First-principles data

| Formula | System | Functional | Remark | Result | expt. |
|---|---|---|---|---|---|
| La$_{5}$Si$_{3}$/Si(100) stack | - | r2SCAN with HSE06 band edges | - | barrier height Φ$_{Bn}$ 0.244 eV; barrier height Φ$_{Bp}$ 0.875 eV | - |
| B in place of Si at the interface of Mo(110) on 4H-SiC(0001) | 1.22×10¹⁴ per cm² | DFT-r2SCAN | the cell has a built-in field; a lone dopant may differ; an idealized interface; this method failed its lab check on Si and Ge | Schottky barrier height for electrons 1.53 eV; Φ$_{Bp}$ 1.07 eV | - |
| film of cubic Al(111) on orthorhombic Ag$_{2}$BaSnS$_{4}$(001) | - | r2SCAN+rVV10 with HSE06 band edges | this method failed a lab check: a barrier's change between two metals on one substrate | barrier height Φ$_{Bn}$ 0.764 eV; barrier height Φ$_{Bp}$ 0.557 eV | - |
| NbZn$_{3}$/3C-SiC(110) stack | - | r2SCAN with HSE06 band edges | this method failed its lab check | barrier height Φ$_{Bn}$ 0.79 eV; barrier height Φ$_{Bp}$ 1.43 eV | - |
| film of cubic Ni$_{3}$Si(110) on rhombohedral CuAlO$_{2}$(01$\bar{1}$2) | - | r2SCAN+rVV10 with HSE06 band edges | this method failed a lab check: a barrier's change between two metals on one substrate | barrier height Φ$_{Bn}$ 1.45 eV; barrier height Φ$_{Bp}$ 2.05 eV | - |
| Ga(010)/YAlO$_{3}$(001) | - | r2SCAN+rVV10 with HSE06 band edges | - | barrier height Φ$_{Bn}$ 3.36 eV | - |
| Re/6H-SiC(0001) stack | - | r2SCAN with HSE06 band edges | this method failed its lab check | barrier height Φ$_{Bn}$ 1.34 eV; barrier height Φ$_{Bp}$ 1.57 eV | Re on SiC (6H): Schottky barrier for electrons 0.8 eV (single crystal, (0001) face, 298 K, n-type, Si-face, XPS) |
| PtSi/GaSb(110) stack | - | r2SCAN with HSE06 band edges | this method failed a lab check: a barrier's change between two contacts on one III–V crystal; this method failed a lab check: a barrier's change between two nitrides or other such compounds on Si or Ge | barrier height Φ$_{Bn}$ 0.40 eV; barrier height Φ$_{Bp}$ 0.14 eV | - |
| Ni(001)/CeO$_{2}$(111) | - | r2SCAN+rVV10 with HSE06 band edges | - | barrier height Φ$_{Bn}$ 0.830 eV | - |
| ZrB$_{2}$/BAs(001) stack | - | r2SCAN with HSE06 band edges | this method failed a lab check: a barrier's change between two contacts on one III–V crystal; this method failed a lab check: a barrier's change between two nitrides or other such compounds on Si or Ge | barrier height Φ$_{Bn}$ 0.85 eV; barrier height Φ$_{Bp}$ 0.91 eV | - |
| PdGe on ZnSe(001) | - | r2SCAN with HSE06 band edges | this method failed a lab check: a barrier's change between two contacts on one III–V crystal; this method failed a lab check: a barrier's change between two nitrides or other such compounds on Si or Ge | barrier height Φ$_{Bn}$ 1.26 eV; barrier height Φ$_{Bp}$ 1.03 eV | - |
| Rh(001)/LiCl(001) | - | r2SCAN+rVV10 with HSE06 band edges | - | barrier height Φ$_{Bn}$ 3.79 eV | - |